First-principles data

1. SrRhB2O6 (space group No. 148): hybrid DFT (HSE06) calculated energy gap 1.26 eV
2. ordered Zr0.5Ti0.5AgIn (space group No. 115): PBEsol+DMFT long-time d-shell moment in the paramagnet (maximum over sites) 0.103 Bohr magnetons, maximum instantaneous local moment of a d shell 1.696 Bohr magnetons, quasiparticle mass enhancement 1.141
3. GdLu2Al5O12 (space group I41/acd): r2SCAN+rVV10 D_calc 6.51 g/cc, energy relative to competing phases 6 meV/atom, cohesive energy (E_coh) 6.92 eV per atom
4. C13H14O3 (space group P-1): r2SCAN+rVV10 electron DOS effective mass 4.2 m0, N_C (300 K) 2.2e+20 per cm³, energy separation to the next conduction band 0.35 eV, hole effective mass 32 m0, hole density-of-states effective mass 17 m0, 300 K effective density of valence-band states N_V 1.7e+21 per cm³